DFT results

Task: estimate the r²SCAN result for Al12Co [#204].
Answer: E_f -0.05 eV/atom

Q: What does r2SCAN+rVV10 give for Cl6YYb [#5]?
A: The E_f is -2.54 eV/atom.

Task: estimate the vdW-DF-cx result for AgAuIn2Te4 [I-42m] (remark: doubtful: it includes the strain energy of another functional's geometry).
Answer: E_f -0.09 eV/atom

Task: estimate the r²SCAN result for S4Sc2Zn [#123].
Answer: E_f -1.54 eV/atom

Task: estimate the r²SCAN result for Ag2O4W [#58].
Answer: E_f -1.41 eV/atom
Experimentally, Ag2O4W (phase not stated) has a formation enthalpy of -221.2 kcal/mol, or -1.37 eV/atom (298 K).

Task: estimate the rMS-RPBEl result for AuCuMgPd [#47].
Answer: E_f -0.48 eV/atom

Task: estimate the r²SCAN result for IrLa2Si [#38].
Answer: E_f -0.83 eV/atom

Task: estimate the r²SCAN result for N2OZr2 [#12].
Answer: E_f -2.32 eV/atom

Q: What does r2SCAN+rVV10 give for I7KNa2Sn2 [#44]?
A: The E_f is -0.99 eV/atom.

Q: What does MACE-MPA-0 (machine-learned potential) give for As2In6P3Sb [#8]?
A: The E_f is -0.20 eV/atom.

Q: What does r²SCAN give for Ca2LiMg3 [#194]?
A: The E_f is -0.10 eV/atom.

Task: estimate the rev-vdW-DF2 result for cubic GeTe [Fm-3m] (no spin).
Answer: E_f -0.09 eV/atom
In experiments on GeTe (R3m), the formation enthalpy is -33.5 kJ/mol.

Q: What does GGA-PBEsol give for Al2Li3 [#166]?
A: The E_f is -0.18 eV/atom.

Q: What does MACE-MPA-0+D3(BJ) (machine-learned potential) give for BaO3Sr3 [#160]?
A: The E_f is -2.30 eV/atom.

Q: What does r2SCAN+U give for CoMg30O32Y [#123]?
A: The E_f is -2.98 eV/atom.

Q: What does vdW-DF-C09 give for WTaMoNi5 [Cm] (remark: doubtful: it includes the strain energy of another functional's geometry)?
A: The E_f is -0.05 eV/atom.

Q: What does optB88-vdW give for AsIr2LaSi [#107] (remark: doubtful: it includes the strain energy of another functional's geometry)?
A: The E_f is -0.75 eV/atom.

Task: estimate the r2SCAN+U result for O12Rh2W3 [#148].
Answer: E_f -1.76 eV/atom

Task: estimate the r2SCANh result for Cu2MoO5 [#88].
Answer: E_f -1.39 eV/atom

Q: What does r²SCAN give for a random alloy of Co0.233Rh0.767Ga [#221]?
A: The E_f is -0.59 eV/atom.

Task: estimate the r²SCAN result for B6Cr2Ta [#191].
Answer: E_f -0.47 eV/atom

Task: estimate the r²SCAN result for AgIrY4 [#216].
Answer: E_f -0.50 eV/atom

Task: estimate the r²SCAN result for In3LaSc2Te6 [#8].
Answer: E_f -1.06 eV/atom

Task: estimate the HSE06 result for CuInZr [#216].
Answer: E_f -0.28 eV/atom

Q: What does r2SCAN+rVV10 give for Tb2O2Se [P-3m1]?
A: The E_f is -3.50 eV/atom.

Q: What does r²SCAN give for monoclinic Co2NiSe4?
A: The E_f is -0.31 eV/atom.

Task: estimate the HSE06 result for PtCu2Sn2 [P-6m2] (remark: doubtful: it includes the strain energy of another functional's geometry).
Answer: E_f -0.21 eV/atom

Q: What does vdW-DF2 give for stannite-type CdCu2SnTe4?
A: The E_f is -0.24 eV/atom.

Task: estimate the r²SCAN result for Al20LaV2 [#227].
Answer: E_f -0.22 eV/atom

Task: estimate the PET-OMat-S (machine-learned potential) result for ordered Zr0.75Ti1.25Si [#6].
Answer: E_f -0.68 eV/atom

Q: What does r²SCAN give for Cu2GeO3 [#9]?
A: The E_f is -0.98 eV/atom.

Q: What does r²SCAN give for TlH6As3O11 [C2/m]?
A: The E_f is -1.17 eV/atom.